Calculated properties

crystal  space group  system  functional  remark  result  expt.
Ba2 Ce1 O6 Pd1  Fm-3m, no. 225  -  r2SCAN  -  D_calc 6.90 g/cm³; atomisation energy per atom 5.50 eV atom⁻¹  -
B1 Ga1 P2  P3m1, no. 156  -  PBEsol  -  bulk modulus 112 GPa  -
rock-salt NaF  -  -  PBEsol  -  a 4.645 Å; D_calc 2.782 g/cm³; avg. NN distance rNN 2.323 Å; average distance d_avg from Na to the 6 nearest atoms 2.323 Å  a = 4.62 Å (298 K, x-ray diffraction), density 2.78 g/cm³ (villiaumite)
defect chalcopyrite HgGa2S4  I-4, no. 82  Hg-site In (InHg), sublattice concentration 1/5  PBE  -  substitution energy 0.03 eV  -
N8 Si3 Sn3  Pm, no. 6  under biaxial strain of +2.4% in the (010) plane  PBEsol  doubtful  harmonic mean of the directional hole effective masses 1.792 m₀  -
Cs4 O5 Sb2  Cm, no. 8  -  r2SCAN  -  volume per atom 27.4 Å3/atom  -
6H-SiC  -  [0001] axis strained by +3%, remaining dimensions unchanged  PBE  -  electron band mass 0.67 m₀  unstrained SiC (6H, P63mc): electron mass 0.61 m_e
Cu7 Na3 S7  R3m, no. 160  -  r2SCAN  -  D_calc 4.24 g/cm³; signed distance to the hull of all other phases (positive above) 5 meV/atom; atomisation energy per atom 3.61 eV atom⁻¹; DOS at the Fermi level 0.65 per eV per atom  -
NaScV3O5  Pm  -  r2SCAN+U  -  largest site-resolved magnetic moment 2.21 μB  -
Cd1 Se3 Zn2  I-4m2, no. 119  -  PBEsol  -  D_calc 5.481 g/cm³; avg. NN distance rNN 2.480 Å; a 4.077 Å; average Cd-site bond length (4 nearest neighbors) 2.618 Å  -
Cr1 O6 Ti1 V1  P42nm, no. 102  -  PBE  -  D_calc 4.48 g/cm³; signed distance to the hull of all other phases (positive above) 72 meV/atom; atomisation energy per atom 6.15 eV atom⁻¹; DOS at the Fermi level 0.02 per eV per atom  -
NdRh3B2  P6/mmm  -  r2SCAN+rVV10  4f moments left out  magnetic moment per atom 0.00 μB per atom  -